| Crystal | Functional | Result |
|---|---|---|
| Fm-3m Au(110) on Immm CsS(011), fit 4 | r2SCAN+rVV10 | shortest distance across the interface 2.52 Å; interface dipole Δ 2.74 eV |
| Al (110) [Fm-3m]/BeO (10-10) [P63mc] stack | r2SCAN+rVV10 | shortest distance across the interface 2.01 Å; interface dipole Δ 1.08 eV |
| NiSi2 (110) [Fm-3m]/WO3 (001) [P4/nmm] stack | r2SCAN+rVV10 | shortest distance across the interface 1.62 Å; interface dipole Δ -1.21 eV |
| I-42d SiO2(001) on Ia-3 AgSbF6(100) | r2SCAN+rVV10 | shortest distance across the interface 1.59 Å |
| LaH2 (111) [Fm-3m]/SrF2 (111) [Fm-3m] stack | r2SCAN+rVV10 | shortest distance across the interface 2.52 Å; interface dipole Δ 0.742 eV |
| TiGe2 (111) [Fddd]/NaInS2 (10-14) [R-3m] stack | r2SCAN+rVV10 | shortest distance across the interface 2.32 Å; interface dipole Δ 0.28 eV |
| TaAs (001) [I41md]/Pd2Si (11-21) [P-62m] stack | r2SCAN+rVV10 | shortest distance across the interface 2.50 Å |
| NbAs (001) [I41md]/TiO2 (112) [I41/amd] stack | r2SCAN+rVV10 | shortest distance across the interface 2.09 Å |
| PtSn (10-11) [P63/mmc]/CoO (100) [Fm-3m] stack | r2SCAN+rVV10 | shortest distance across the interface 2.20 Å; interface dipole Δ 1.09 eV |
| ZrSiSe (001) [P4/nmm]/CdZnTe2 (100) [P-4m2] [zincblende (110)] stack | r2SCAN+rVV10 | shortest distance across the interface 3.66 Å; interface dipole Δ 0.06 eV |
| Pm-3m YMg(111) on R-3m B6O(0001) | r2SCAN+rVV10 | shortest distance across the interface 2.28 Å; interface dipole Δ -1.61 eV |
| LaNi2 (111) [Fd-3m]/Ni2In3 (10-10) [P-3m1] stack | r2SCAN+rVV10 | shortest distance across the interface 2.49 Å |